Computed values

| crystal | space group | functional | remark | energy of mixing from Ti2InAl and Hf2InAl in the P4/mmm structure [meV/atom] |
|---|---|---|---|---|
| ordered Hf0.5Ti0.5In0.5Al0.5 | I4/mmm, no. 139 | DFT-LDA | doubtful: it includes the strain energy of another functional's geometry | 5.588 |